Computed values

Hf$_{2}$FeCo intermetallic (space group Fm$\bar{3}$m) by r2SCAN meta-GGA => Hf 5d PDOS at E$_{F}$ (states/eV/Hf atom) 0.35, Fe 3d PDOS at E$_{F}$ (states/eV/Fe atom) 0.37, Co 3d PDOS at E$_{F}$ (states/eV/Co atom) 0.21
SrRh$_{2}$Sn$_{2}$ intermetallic (space group Fmmm) by r2SCAN meta-GGA => DOS within ~0.4 eV of E$_{F}$ 0.435 states/eV per atom
Sc$_{2}$MnTeO$_{8}$ (space group Cmmm), spins ferromagnetic by r2SCAN meta-GGA (remark: doubtful: two programs disagree under PBEsol) => reflectance (589 nm) 19.71 %, k (193 nm) 1.162
Fe$_{5}$Co intermetallic (space group P2/m) by DFT-LDA => calculated bandgap energy 0.0 eV